First-principles data

Ti₃Nb₃C₂ (Pmm2) / PET-MAD-S 1.6 (machine-learned potential) / S-wave velocity of the polycrystalline material 3.389 km/s / θD^el 459.6 K
Tm₅Ir₃ (P6₃/mcm) / r2SCAN / absorption cross section per unit volume of a small sphere in water from 400 to 700 nm 14 μm²/μm³ / absorption cross section per unit volume of a small sphere in water from 700 to 1350 nm 4.1 μm²/μm³
NbCuAl (I4mm) / MACE-MPA-0 (machine-learned potential) / ΔHf -0.24 eV per atom
MgAl₂GeN₄ (I4̄2m), conduction-band electrons / HSE06 + SOC / Seebeck coefficient at 900 K and a carrier concentration of 1e+18 cm⁻³ -625 uV/K / Seebeck coefficient at 900 K and a carrier concentration of 1e+19 cm⁻³ -428 uV/K / Seebeck coefficient at 900 K and a carrier concentration of 1e+20 cm⁻³ -238 uV/K / Seebeck coefficient at 900 K and a carrier concentration of 1e+21 cm⁻³ -87 uV/K
Li2C2O4 (P21/c) / r2SCAN / V/N 9.6 Å³/atom
Ba2Mg4GaSi3 (P-4m2) / r2SCAN / absorption cross section per unit volume of a small sphere in water from 400 to 700 nm 12 μm²/μm³ / absorption cross section per unit volume of a small sphere in water from 700 to 1350 nm 8.4 μm²/μm³
La₃FeGaS₇ (P6₃) / r2SCAN / TMF 334 K / Curie–Weiss temperature -337 K / magnon bandwidth W 44 meV
Rb₃Bi₂Cl₆F₃ (P3̄m1) / r2SCAN+rVV10 / E_hull 70 meV atom⁻¹ / atomization energy per atom 3.37 eV per atom / mass density 4.14 g/cm3 / formation energy with SOC -2.010 eV per atom
MnNiSn (F-43m) / r2SCAN / Mn-site μ_spin magnitude (incl. SOC) 3.82 μB / total spin mag. moment incl. SO coupling 3.72 μB per formula unit
In₂GaAlP₄ (R3m) / PET-OMAD-S (machine-learned potential) / V/N 22.8 Å³/atom
Gd(SH)S (P2₁/m), 155Gd Mössbauer spectroscopy / r2SCAN / Gd IS (vs. SmPd₃ source) 0.55 mm/s / gadolinium nuclear quadrupole coupling e²Qq -1.19 mm/s / Vzz at the Gd nucleus -2.71 ×10²¹ V/m² / asymmetry parameter of the electric field gradient at Gd 0.12
CaMgZn (I4mm) / PET-OMat-S (machine-learned potential) / frequency of the lowest Γ-point optical mode (negative values denote imaginary frequencies) 131.0 cm-1
KLi₂Sb (R3m) / PBEsol / second-order elastic constant C33 33.06 GPa / second-order elastic constant C44 2.35 GPa / νH 0.265
La₂AuGe (Amm2) / PET-OMat-S (machine-learned potential) / Voigt–Reuss–Hill shear modulus 22.01 GPa / E_Hill 58.83 GPa / νH 0.336 / polycrystalline longitudinal sound velocity 3.315 km/s / S-wave velocity of the polycrystalline material 1.646 km/s / θD^el 181.2 K
MgCd4Te5 (R3m) / SevenNet-l3i5+D3(BJ) (machine-learned potential) / ΔHf -0.45 eV per atom
CaCu₃P₂ (C2/m) / r2SCAN / average atomic basin volume of calcium from Bader analysis 12.9 Å3 / average atomic basin volume of copper from Bader analysis 12.4 Å3 / average atomic basin volume of phosphorus from Bader analysis 20.0 Å3